Simulation summary

PBEsol predicts that Mn3ZnC2 in P63/mmc (spins ferromagnetic) has an elastic modulus C13 of 135.8 GPa, an elastic modulus C33 of 310.6 GPa, an elastic modulus C44 of 104.1 GPa, a max. atomic spin moment ms of 1.906 μB, a Voigt-Reuss-Hill Poisson ratio ν_VRH of 0.273 and a polycrystalline longitudinal sound velocity of 6.765 km/s.
PBEsol predicts that AuCu2Zn in I4/mmm, tetragonal has an elastic modulus C13 of 141.4 GPa, an elastic modulus C33 of 181.8 GPa, an elastic modulus C44 of 58.16 GPa, a Voigt-Reuss-Hill Poisson ratio ν_VRH of 0.386, a polycrystalline longitudinal sound velocity of 4.125 km/s and a speed of sound (shear waves, polycrystal) of 1.777 km/s.
HSE06 predicts that PbSrSTe in R3m, rhombohedral has an elastic modulus C13 of 30.86 GPa, an elastic modulus C33 of 65.70 GPa, an elastic modulus C44 of 32.93 GPa, a Voigt-Reuss-Hill Poisson ratio ν_VRH of 0.263, a polycrystalline longitudinal sound velocity of 3.542 km/s and a speed of sound (shear waves, polycrystal) of 2.010 km/s.
r²SCAN+D3(BJ) predicts that SnTe2 in R-3m, rhombohedral has an elastic modulus C13 of 19.73 GPa, an elastic modulus C33 of 31.62 GPa, an elastic modulus C44 of 6.99 GPa and a Voigt-Reuss-Hill Poisson ratio ν_VRH of 0.330.
PBEsol predicts that BaPbTe2 in R3m, rhombohedral has an elastic modulus C13 of 27.66 GPa, an elastic modulus C33 of 66.24 GPa, an elastic modulus C44 of 26.26 GPa, a Voigt-Reuss-Hill Poisson ratio ν_VRH of 0.295, a polycrystalline longitudinal sound velocity of 3.009 km/s and a speed of sound (shear waves, polycrystal) of 1.623 km/s.
PBEsol gives CaHgPH in R-3m, rhombohedral an elastic modulus C13 of 29.85 GPa, an elastic modulus C33 of 84.10 GPa, an elastic modulus C44 of 36.95 GPa, a Voigt-Reuss-Hill Poisson ratio ν_VRH of 0.236, a polycrystalline longitudinal sound velocity of 4.161 km/s and a speed of sound (shear waves, polycrystal) of 2.447 km/s.